Computed values

Formula	Space group	Theory	Result
cubic Rh7Al	Fm-3m	r2SCAN	unit cell volume 437.4 Å³; number of atoms in the cell 32
rhombohedral Bi2S3	R-3c	SevenNet-l3i5 (machine-learned potential)	conventional cell volume (hexagonal axes) 841.5 Å³; number of atoms in the cell 30
tetragonal Bi2PtO2	I4/mmm	r²SCAN+rVV10	conventional cell volume (Z = 2) 171.0 Å³
orthorhombic Co4HfTiGe4	Cmmm	PBE	unit cell volume 288.1 Å³; number of atoms in the cell 20; volume per atom 14.40 Å³
MoSiC2	P63mc	PET-OMat-S (machine-learned potential)	unit cell volume 93.23 Å³; number of atoms in the cell 8; volume per atom 11.65 Å³
monoclinic Sc3Bi2Se	C2/m	r²SCAN+rVV10	volume of the conventional unit cell (Z = 4) 587.5 Å³; volume per atom 24.48 Å³
hexagonal VCu3	P63/mmc	HSE06	unit-cell volume (8 atoms) 105.1 Å³; volume per atom 13.14 Å³
GaSbS2	P2/c	PBEsol	unit cell volume 170.8 Å³; number of atoms in the cell 8
tetragonal BaMgAuSi2	I-4m2	AM05	conventional cell volume 213.4 Å³; number of atoms in the cell 10
rhombohedral Zn4SSe2Te	R3m	HSE06	cell volume V (hexagonal axes) 569.6 Å³; number of atoms in the cell 24
monoclinic InGa3P3Sb	Pm	optPBE-vdW	volume of the conventional unit cell (8 atoms) 198.0 Å³
rhombohedral Cd2Zn2S3Te	R3m	PBEsol	cell volume (hexagonal axes) 572.9 Å³; number of formula units Z 3
monoclinic W3ZrGeSi4	Cm	rev-vdW-DF2	unit cell volume 274.2 Å³; number of atoms in the cell 18
skippenite (Bi2Se2Te)	R-3m	r²SCAN+D3(BJ)	unit cell volume (hexagonal axes, 15 atoms) 462.6 Å³; volume per atom 30.84 Å³
anatase (TiO2)	-	HSE06	cell volume V (Z = 4) 135.9 Å³; volume per atom 11.33 Å³
hexagonal Sr(SH)I	P63mc	r²SCAN+rVV10	conventional cell volume (Z = 2) 234.4 Å³